Computed values

Compound  Space group  Theory  B$_0$ [GPa]  measured
Au1 Cd1  R$\bar{3}$m  DFT-r2SCAN  100  -
Sr2SF2  P-3m1  DFT-r2SCAN  62  -
tetragonal Rh$_2$MnSb  -  DFT-r2SCAN  183  -
Rh4 Y1 Zr3  R$\bar{3}$m  DFT-r2SCAN  119  -
NbMo4N3  C2/m  DFT-r2SCAN  301  -
Rb3PaSn2S6  C2/m  r2SCAN+rVV10  42  -
Al4 Cu1 Ni1 Rh6  I4/mmm  SevenNet-0 (machine-learned potential)  198  -
In1 Ir1 Tb1  P$\bar{6}$2m  DFT-r2SCAN  120  -
Ti5Co2B12  Immm  DFT-r2SCAN  271  -
Ca1 Pd3 Si2  P6/mmm  DFT-r2SCAN  131  -
La6 O2 Ti3  I4/mmm  DFT-PBEsol  33  -
Mg2 Se3 Te1 Zn2  P3m1  DFT-PBEsol  51  -
Al$_4$CO$_4$ (aluminum tetraoxycarbide)  I$\bar{4}$  HISS  141  -
Cd2 Hg2 S1 Se7 Zn4  Pm  PET-OMAD-S (machine-learned potential)  57  -
Ca2 Hg1 Rh2  Immm  PET-OMAD-S (machine-learned potential)  79  -
Ti2RhIr  P4/mmm  DFT-r2SCAN  226  -
akimotoite (magnesium metasilicate)  R$\bar{3}$  DFT-r2SCAN  212  bulk modulus 210 GPa (akimotoite, isothermal, from P-V-T fit)
Ag2 Al1 Au1 Y4  R$\bar{3}$m  DFT-r2SCAN  76  -
Mg1 Pd5  C2/m  DFT-r2SCAN  157  -
Cr1 H6 K3  Fm$\bar{3}$m  MACE-MPA-0 (machine-learned potential)  30  -
In1 La4  P2$_1$/c  DFT-r2SCAN  34  -
C2 S1 Sc4 Se1  P$\bar{6}$m2  DFT-r2SCAN  128  -
Ag3 Se4 Ti1  P$\bar{4}$3m  r2SCAN+rVV10  24  -
Cu1 Mn2 Nb1 O6  R3  DFT-PBEsol  128  -